Computed values

Crystal	Symmetry	Method	Result
CuAu-ordered Ga$_2$AsP	-	PET-OMAD-S (machine-learned potential)	unit cell volume 85.48 Å³; number of formula units Z 1
tetragonal Tl$_2$InGaTe$_4$	I-42m	r²SCAN+rVV10	unit cell volume 508.2 Å³; number of formula units Z 2
tetragonal TaRhRu$_2$	I-4m2	PBEsol	unit cell volume (Z = 2) 114.6 Å³
trigonal Cd$_3$ZnS$_2$Te$_2$	P3m1	HSE06	cell volume V 229.4 Å³; number of formula units Z 1; volume per atom 28.67 Å³
Mg2NiTi5N8	C2/m	r²SCAN	unit-cell volume (32 atoms) 305.0 Å³
hexagonal V$_5$Ge$_3$	P6$_3$/mcm	r²SCAN	volume of the conventional unit cell (Z = 2) 229.3 Å³; volume per atom 14.33 Å³
orthorhombic La$_3$Zn$_2$Sn$_2$	Immm	r²SCAN	volume of the unit cell 401.5 Å³; number of atoms in the cell 14
monoclinic indium antimonate (InSbO$_4$)	P2$_1$/c	HSE06	unit cell volume 145.8 Å³; number of formula units Z 2; volume per atom 12.15 Å³